{"compound": "KErS2", "space_group": "R-3m", "system": "p-type carriers", "method": "r2SCAN+SOC", "(PF/τ)_max (300 K, abs(S) ≥ 100 μV/K) [×10¹⁰ W/(m K² s)]": 8.0}
{"compound": "Rb3BAs2", "space_group": "C2/c", "system": "p-type carriers", "method": "r2SCAN+SOC", "peak thermoelectric power factor per relaxation time at 300 K [×10¹⁰ W/(m K² s)]": 6.7, "peak thermoelectric power factor per relaxation time at 600 K [×10¹⁰ W/(m K² s)]": 12, "peak thermoelectric power factor per relaxation time at 900 K [×10¹⁰ W/(m K² s)]": 15}
{"compound": "HgGeTe", "space_group": "P3m1", "system": "electrons in the conduction band", "method": "HSE06+SOC", "peak thermoelectric power factor per relaxation time at 300 K [×10¹⁰ W/(m K² s)]": 0.96, "peak thermoelectric power factor per relaxation time at 600 K [×10¹⁰ W/(m K² s)]": 3.1, "peak thermoelectric power factor per relaxation time at 900 K [×10¹⁰ W/(m K² s)]": 6.4}
{"compound": "LiSr2Ge3", "space_group": "Fmmm", "system": "electrons", "method": "r2SCAN+SOC", "remark": "The undoped crystal's own electrons and holes change the coefficient by 10 μV/K or more up to 10²¹ per cm³ at 300 K, up to 10²¹ at 600 K and up to 10²¹ at 900 K, and the second set's often at heavier doping and lower temperature too. Those values hang on the overlap, and on giving electrons and holes the same relaxation time. r2SCAN can close a real gap. HSE06 gives these bands no gap", "peak thermoelectric power factor per relaxation time at 300 K [×10¹⁰ W/(m K² s)]": 3.3, "peak thermoelectric power factor per relaxation time at 600 K [×10¹⁰ W/(m K² s)]": 9.4, "peak thermoelectric power factor per relaxation time at 900 K [×10¹⁰ W/(m K² s)]": 15}
{"compound": "Ag2InBSe4", "space_group": "I-4", "system": "holes", "method": "HSE06+SOC", "peak thermoelectric power factor per relaxation time at 300 K [×10¹⁰ W/(m K² s)]": 25, "peak thermoelectric power factor per relaxation time at 600 K [×10¹⁰ W/(m K² s)]": 51, "peak thermoelectric power factor per relaxation time at 900 K [×10¹⁰ W/(m K² s)]": 64}
{"compound": "Mg3Sb2", "space_group": "P-3m1", "system": "electrons", "method": "r2SCAN+SOC", "remark": "The undoped crystal's own electrons and holes change the coefficient by 10 μV/K or more up to 10¹⁸ per cm³ at 600 K and up to 10¹⁹ at 900 K, and the second set's often at heavier doping and lower temperature too. Those values hang on the gap, and on giving electrons and holes the same relaxation time. r2SCAN usually makes a gap too narrow. HSE06 gives these bands a gap of 0.48 eV", "peak thermoelectric power factor per relaxation time at 300 K [×10¹⁰ W/(m K² s)]": 18, "peak thermoelectric power factor per relaxation time at 600 K [×10¹⁰ W/(m K² s)]": 57, "peak thermoelectric power factor per relaxation time at 900 K [×10¹⁰ W/(m K² s)]": 97}
{"compound": "VRuAs", "space_group": "F-43m", "system": "electrons", "method": "HSE06+SOC", "peak thermoelectric power factor per relaxation time at 300 K [×10¹⁰ W/(m K² s)]": 32, "peak thermoelectric power factor per relaxation time at 600 K [×10¹⁰ W/(m K² s)]": 100}
{"compound": "BaLaAgSeS2", "space_group": "Cmcm", "system": "holes", "method": "HSE06+SOC", "(PF/τ)_max (300 K, abs(S) ≥ 100 μV/K) [×10¹⁰ W/(m K² s)]": 6.5}
{"compound": "Nb2O3", "space_group": "C2/c", "system": "electrons", "method": "HSE06+SOC", "peak thermoelectric power factor per relaxation time at 300 K [×10¹⁰ W/(m K² s)]": 0.032, "peak thermoelectric power factor per relaxation time at 600 K [×10¹⁰ W/(m K² s)]": 0.61, "peak thermoelectric power factor per relaxation time at 900 K [×10¹⁰ W/(m K² s)]": 1.6}
{"compound": "CaYCuSe3", "space_group": "Cmcm", "system": "holes", "method": "r2SCAN+SOC", "(PF/τ)_max (300 K, abs(S) ≥ 100 μV/K) [×10¹⁰ W/(m K² s)]": 6.4}
{"compound": "BaGa2Te4", "space_group": "Cccm", "system": "p-type carriers", "method": "HSE06+SOC", "peak thermoelectric power factor per relaxation time at 300 K [×10¹⁰ W/(m K² s)]": 6.4, "peak thermoelectric power factor per relaxation time at 600 K [×10¹⁰ W/(m K² s)]": 19, "peak thermoelectric power factor per relaxation time at 900 K [×10¹⁰ W/(m K² s)]": 31}
{"compound": "ordered ZnTe0.5Se0.5", "space_group": "Cm", "system": "electrons in the conduction band", "method": "HSE06+SOC", "peak thermoelectric power factor per relaxation time at 300 K [×10¹⁰ W/(m K² s)]": 1.4, "peak thermoelectric power factor per relaxation time at 600 K [×10¹⁰ W/(m K² s)]": 4.0, "peak thermoelectric power factor per relaxation time at 900 K [×10¹⁰ W/(m K² s)]": 11}
{"compound": "BaTl2", "space_group": "P6_3/mmc", "system": "electrons in the conduction band", "method": "HSE06+SOC", "peak thermoelectric power factor per relaxation time at 300 K [×10¹⁰ W/(m K² s)]": 24, "peak thermoelectric power factor per relaxation time at 600 K [×10¹⁰ W/(m K² s)]": 50, "peak thermoelectric power factor per relaxation time at 900 K [×10¹⁰ W/(m K² s)]": 62}
{"compound": "CdGa4As4Se", "space_group": "R3m", "system": "electrons", "method": "HSE06+SOC", "peak thermoelectric power factor per relaxation time at 300 K [×10¹⁰ W/(m K² s)]": 1.3, "peak thermoelectric power factor per relaxation time at 600 K [×10¹⁰ W/(m K² s)]": 4.8, "peak thermoelectric power factor per relaxation time at 900 K [×10¹⁰ W/(m K² s)]": 13}
{"compound": "Sr2ZnSbP", "space_group": "Cmc2_1", "system": "electrons in the conduction band", "method": "r2SCAN+SOC", "remark": "The undoped crystal's own electrons and holes change the coefficient by 10 μV/K or more up to 10¹⁹ per cm³ at 600 K and up to 10¹⁹ at 900 K, and the second set's often at heavier doping and lower temperature too. Those values, of which some even have their sign reversed, hang on the gap, and on giving electrons and holes the same relaxation time. r2SCAN usually makes a gap too narrow. HSE06 gives these bands a gap of 0.62 eV", "peak thermoelectric power factor per relaxation time at 300 K [×10¹⁰ W/(m K² s)]": 6.3, "peak thermoelectric power factor per relaxation time at 600 K [×10¹⁰ W/(m K² s)]": 12, "peak thermoelectric power factor per relaxation time at 900 K [×10¹⁰ W/(m K² s)]": 18}
{"compound": "ordered Ga0.75Al0.25N", "space_group": "Pm", "system": "p-type carriers", "method": "r2SCAN+SOC", "peak thermoelectric power factor per relaxation time at 300 K [×10¹⁰ W/(m K² s)]": 14, "peak thermoelectric power factor per relaxation time at 600 K [×10¹⁰ W/(m K² s)]": 39, "peak thermoelectric power factor per relaxation time at 900 K [×10¹⁰ W/(m K² s)]": 65}
{"compound": "barium yttrium tantalate", "space_group": "Fm-3m", "system": "electrons in the conduction band", "method": "r2SCAN+SOC", "(PF/τ)_max (300 K, abs(S) ≥ 100 μV/K) [×10¹⁰ W/(m K² s)]": 18}
{"compound": "Na4BeAlSi4O12Cl", "space_group": "I-4", "system": "electrons", "method": "HSE06+SOC", "peak thermoelectric power factor per relaxation time at 300 K [×10¹⁰ W/(m K² s)]": 3.0, "peak thermoelectric power factor per relaxation time at 600 K [×10¹⁰ W/(m K² s)]": 8.3, "peak thermoelectric power factor per relaxation time at 900 K [×10¹⁰ W/(m K² s)]": 15}
{"compound": "Zn2Si2As3P", "space_group": "C2", "system": "p-type carriers", "method": "HSE06+SOC", "(PF/τ)_max (300 K, abs(S) ≥ 100 μV/K) [×10¹⁰ W/(m K² s)]": 8.4, "(PF/τ)_max (600 K, abs(S) ≥ 100 μV/K) [×10¹⁰ W/(m K² s)]": 36}
{"compound": "Mg3Ta6O11", "space_group": "P-3m1", "system": "holes", "method": "HSE06+SOC", "peak thermoelectric power factor per relaxation time at 300 K [×10¹⁰ W/(m K² s)]": 4.8, "peak thermoelectric power factor per relaxation time at 600 K [×10¹⁰ W/(m K² s)]": 11, "peak thermoelectric power factor per relaxation time at 900 K [×10¹⁰ W/(m K² s)]": 16}
{"compound": "potassium calcium fluorocarbonate", "space_group": "P-6m2", "system": "p-type carriers", "method": "r2SCAN+SOC", "peak thermoelectric power factor per relaxation time at 300 K [×10¹⁰ W/(m K² s)]": 13, "peak thermoelectric power factor per relaxation time at 600 K [×10¹⁰ W/(m K² s)]": 23, "peak thermoelectric power factor per relaxation time at 900 K [×10¹⁰ W/(m K² s)]": 31}
{"compound": "Mg6ZrS8", "space_group": "Fm-3m", "system": "electrons in the conduction band", "method": "r2SCAN+SOC", "peak thermoelectric power factor per relaxation time at 300 K [×10¹⁰ W/(m K² s)]": 27, "peak thermoelectric power factor per relaxation time at 600 K [×10¹⁰ W/(m K² s)]": 48, "peak thermoelectric power factor per relaxation time at 900 K [×10¹⁰ W/(m K² s)]": 60}
{"compound": "HgZn2Te3", "space_group": "Cc", "system": "holes", "method": "HSE06+SOC", "peak thermoelectric power factor per relaxation time at 300 K [×10¹⁰ W/(m K² s)]": 5.5, "peak thermoelectric power factor per relaxation time at 600 K [×10¹⁰ W/(m K² s)]": 15, "peak thermoelectric power factor per relaxation time at 900 K [×10¹⁰ W/(m K² s)]": 28}
{"compound": "CaPd3Ti4O12", "space_group": "Im-3", "system": "electrons in the conduction band", "method": "HSE06+SOC", "peak thermoelectric power factor per relaxation time at 300 K [×10¹⁰ W/(m K² s)]": 31, "peak thermoelectric power factor per relaxation time at 600 K [×10¹⁰ W/(m K² s)]": 63, "peak thermoelectric power factor per relaxation time at 900 K [×10¹⁰ W/(m K² s)]": 77}
{"compound": "SnNS", "space_group": "P21/c", "system": "holes", "method": "r2SCAN+SOC", "peak thermoelectric power factor per relaxation time at 300 K [×10¹⁰ W/(m K² s)]": 23, "peak thermoelectric power factor per relaxation time at 600 K [×10¹⁰ W/(m K² s)]": 47, "peak thermoelectric power factor per relaxation time at 900 K [×10¹⁰ W/(m K² s)]": 70}
{"compound": "Tl2PbMo2O8", "space_group": "R-3m", "system": "electrons in the conduction band", "method": "HSE06+SOC", "peak thermoelectric power factor per relaxation time at 300 K [×10¹⁰ W/(m K² s)]": 7.8, "peak thermoelectric power factor per relaxation time at 600 K [×10¹⁰ W/(m K² s)]": 14, "peak thermoelectric power factor per relaxation time at 900 K [×10¹⁰ W/(m K² s)]": 18}
{"compound": "Ag2ZnAlF7 weberite", "system": "p-type carriers", "method": "r2SCAN+SOC", "remark": "The holes are so heavy that they may hop rather than move in bands, which the calculation assumes", "peak thermoelectric power factor per relaxation time at 300 K [×10¹⁰ W/(m K² s)]": 3.5, "peak thermoelectric power factor per relaxation time at 600 K [×10¹⁰ W/(m K² s)]": 2.9, "peak thermoelectric power factor per relaxation time at 900 K [×10¹⁰ W/(m K² s)]": 2.4}
{"compound": "Ag2SnSeS2", "space_group": "Cmc21", "system": "holes", "method": "r2SCAN+SOC", "remark": "The undoped crystal's own electrons and holes change the coefficient by 10 μV/K or more up to 10¹⁹ per cm³ at 600 K and up to 10²⁰ at 900 K, and the second set's often at heavier doping and lower temperature too. Those values, of which some even have their sign reversed, hang on the gap, and on giving electrons and holes the same relaxation time. r2SCAN usually makes a gap too narrow. HSE06 gives these bands a gap of 1.04 eV", "peak thermoelectric power factor per relaxation time at 300 K [×10¹⁰ W/(m K² s)]": 16, "peak thermoelectric power factor per relaxation time at 600 K [×10¹⁰ W/(m K² s)]": 34, "peak thermoelectric power factor per relaxation time at 900 K [×10¹⁰ W/(m K² s)]": 46}
{"compound": "BaSrAg2Se2F2", "space_group": "P4mm", "system": "p-type carriers", "method": "HSE06+SOC", "peak thermoelectric power factor per relaxation time at 300 K [×10¹⁰ W/(m K² s)]": 6.4, "peak thermoelectric power factor per relaxation time at 600 K [×10¹⁰ W/(m K² s)]": 19, "peak thermoelectric power factor per relaxation time at 900 K [×10¹⁰ W/(m K² s)]": 31}
{"compound": "gamma-palladous chloride", "system": "electrons in the conduction band", "method": "HSE06+SOC", "peak thermoelectric power factor per relaxation time at 300 K [×10¹⁰ W/(m K² s)]": 8.1, "peak thermoelectric power factor per relaxation time at 600 K [×10¹⁰ W/(m K² s)]": 22, "peak thermoelectric power factor per relaxation time at 900 K [×10¹⁰ W/(m K² s)]": 38}
{"compound": "ZnAl2Se4", "space_group": "I-4", "system": "electrons", "method": "HSE06+SOC", "(PF/τ)_max (300 K, abs(S) ≥ 100 μV/K) [×10¹⁰ W/(m K² s)]": 1.9, "(PF/τ)_max (600 K, abs(S) ≥ 100 μV/K) [×10¹⁰ W/(m K² s)]": 5.6}
{"compound": "Sr2Cu2ZnO2S2", "space_group": "I4/mmm", "system": "p-type carriers", "method": "r2SCAN+SOC", "peak thermoelectric power factor per relaxation time at 300 K [×10¹⁰ W/(m K² s)]": 7.0, "peak thermoelectric power factor per relaxation time at 600 K [×10¹⁰ W/(m K² s)]": 20, "peak thermoelectric power factor per relaxation time at 900 K [×10¹⁰ W/(m K² s)]": 36}